Simulation summary

compound	space group	system	theory	remark	result
Cs2LiMoBr6	Fm-3m	-	r2SCAN+U+rVV10	-	E above hull 1 meV per atom; calculated density 4.58 g/cc
Pr2O2S	P-3m1, No. 164	ε_biax = +1.5% in the (11-20) plane	PBEsol	-	electronic density of states near the Fermi level (within about 0.2 eV) 2.395 states/eV per atom; DOS spin polarization near E_F 100 %; largest atomic spin magnetic moment 1.857 μ_B; strain energy 1.603 meV per atom; mean biaxial stress (tension positive) 2.460 GPa
Ag2CeTl2Se4	C2/m, No. 12	-	r2SCAN+rVV10	-	n(Tl 6s) per atom summed over filled states 1.9; DOS-weighted average of E − E_VBM over occupied Tl 6s states -4.53 eV; n(Tl 6p) per atom summed over filled states 1.0; n(Ag 4d) per atom summed over filled states 9.8; DOS-weighted average of E − E_VBM over occupied Ag 4d states -3.82 eV; n(Ce 5d) per atom summed over filled states 2.2
Pb3Li14Rb2O14	Immm, No. 71	O vacancy, Wyckoff site 8m, x = 0.29, y = 0, z = 0.25	DD-RSH-CAM	further charges may be stable	(2+/+) defect level above the top of the valence band 2.80 eV; (2+/+) defect level below the bottom of the conduction band 2.21 eV; (+/0) defect level above the top of the valence band 3.03 eV; (+/0) defect level below the bottom of the conduction band 1.98 eV
AuNi2Ti3	P-3m1, No. 164	-	r2SCAN	-	EFG tensor eigenvalue V_zz for Ni 0.29 ×10²¹ V/m²; electric field gradient asymmetry η at the nickel nucleus 0.00; magnitude of the Ni quadrupole coupling constant 1.15 MHz; max. NQR freq. (Ni) 0.574 MHz
WSSe/WSeS bilayer	-	-	r2SCAN+rVV10	-	interlayer binding energy 17.8 meV Å⁻²; interlayer spacing 3.51 angstrom; interfacial dipole -0.0506 eV
SnPbAg2Cl6	R3, No. 146	-	r2SCAN	-	unit cell dimension a 7.270 angstrom; cell length c 18.35 angstrom
Fe2Zn	Cmcm	-	r2SCAN	-	absorption cross section per particle volume (C_abs/V) for a small sphere immersed in water, 400 to 700 nm 16 μm²/μm³; absorption cross section per particle volume (C_abs/V) for a small sphere immersed in water, 700 to 1350 nm 5.8 μm²/μm³
In0.1875Ga0.8125As0.75P0.25–GeSn (Sn fraction 0.09375) heterointerface, (110) orientation, at the in-plane lattice constant of Ge0.90625Sn0.09375	-	-	HSE06 + spin-orbit coupling	this method failed a lab check: barrier for electrons	conduction band step from the first layer to the second layer -0.055 eV
Mg4Rh2GaAl	P-6m2	-	r2SCAN	-	L* (CIELAB colour) 79; CIE 1976 a* coordinate -4; yellowness (b*) -2; C* (CIELAB color) 4
NASICON-type Li3Fe2P3O12	-	-	r2SCAN+U	-	shortest P–O bond length 1.50 angstrom; shortest Li–O bond length 1.92 angstrom; shortest Fe–O bond length 1.95 angstrom
NbGaSrO5	C2/c, No. 15	-	r2SCAN	-	EFG tensor eigenvalue V_zz for Sr 10.9 ×10²¹ V/m²; electric field gradient asymmetry η at the strontium nucleus 0.09; magnitude of the Sr quadrupole coupling constant 80.4 MHz; max. NQR freq. (Sr) 13.4 MHz; EFG tensor eigenvalue V_zz for Ga 2.39 ×10²¹ V/m²; electric field gradient asymmetry η at the gallium nucleus 0.40
Tm4O7BCl	P21/c, No. 14	-	r2SCAN	-	11 component of the elastic stiffness tensor in Voigt notation 216 GPa; 12 component of the elastic stiffness tensor in Voigt notation 91.2 GPa; 13 component of the elastic stiffness tensor in Voigt notation 70.5 GPa; 22 component of the elastic stiffness tensor in Voigt notation 227 GPa; 23 component of the elastic stiffness tensor in Voigt notation 104 GPa; 33 component of the elastic stiffness tensor in Voigt notation 202 GPa
Li8SiO6	P63cm, No. 185	temperature: 300 K	r2SCAN	-	50% quantile of the κ_L-weighted phonon frequency distribution 102 cm⁻¹; 90% quantile of the κ_L-weighted phonon frequency distribution 179 cm⁻¹
substitutional Ge on the Si site at the C54-TiSi2(010)/Si(001) interface	-	1.35×10¹⁴ atoms/cm²	HSE06	the contact is strongly strained; an idealized interface; the same calculation in r2SCAN failed its lab check	total energy with the impurity replacing Si in the interior of Si minus that with it at the main interface site 0.12 eV; energy at the substitutional site in the third Si atomic layer relative to the main interface site 0.10 eV; relative energy (Si site in the 2nd Si atomic layer vs. main interface site) 0.00 eV; impurity energy on the silicon sublattice deep inside the C54-TiSi2 layer, measured from the main interface site 0.28 eV
In2ZnSc2	Amm2, No. 38	-	r2SCAN	-	absorption cross section per particle volume (C_abs/V) for a small sphere immersed in water, 400 to 700 nm 15 μm²/μm³; absorption cross section per particle volume (C_abs/V) for a small sphere immersed in water, 700 to 1350 nm 6.3 μm²/μm³
ordered Ag3In0.5Ga0.5	P4/mmm, No. 123	-	r2SCAN	-	N(E_F) 0.28 per eV per atom
TlThTe2Br	P21/m, No. 11	-	r2SCAN	-	average volume per atom 40.4 Å3/atom
Mn3FeNb8O24	P2	-	r2SCAN+U	-	n(Mn 3d) per atom summed over filled states 5.1; DOS-weighted average of E − E_VBM over occupied Mn 3d states -2.75 eV; n(Fe 3d) per atom summed over filled states 6.1; DOS-weighted average of E − E_VBM over occupied Fe 3d states -3.45 eV; n(Nb 4d) per atom summed over filled states 2.5; DOS-weighted average of E − E_VBM over occupied Nb 4d states -5.37 eV
Sn3Au2Sc3	P-62m, No. 189	-	PET-OMat-S (machine-learned potential)	-	min. optical phonon freq. at Γ (imag. as negative) 59.94 cm⁻¹
Fe3MoTe4	P-43m, No. 215	-	MACE-MPA-0 (machine-learned potential)	without LO-TO splitting	highest optical phonon frequency at Γ 183 cm⁻¹
Al2GaCa8	C2/m, No. 12	-	r2SCAN	-	n(Ga 4s) per atom summed over filled states 1.6; centroid of the occupied Ga 4s PDOS (E_F = 0) -5.87 eV; n(Ga 4p) per atom summed over filled states 3.8; centroid of the occupied Ga 4p PDOS (E_F = 0) -1.19 eV; n(Al 3p) per atom summed over filled states 3.8; centroid of the occupied Al 3p PDOS (E_F = 0) -1.15 eV
RuCa3O6	P21/c, No. 14	temperature: 300 K	r2SCAN	-	grain-interior phonon thermal conductivity parallel to a at 100 nm grain size 2.4 W m⁻¹ K⁻¹; phonon thermal conductivity in the b direction inside one 100 nm grain 2.3 W m⁻¹ K⁻¹; κ_L along c in a single 100 nm grain 2.6 W m⁻¹ K⁻¹
Sn3Se2S	P-3m1, No. 164	-	r2SCAN+rVV10	-	mean Bader basin volume V_Bader of Sn 23.0 Å3; mean Bader basin volume V_Bader of Se 29.8 Å3; mean Bader basin volume V_Bader of S 26.6 Å3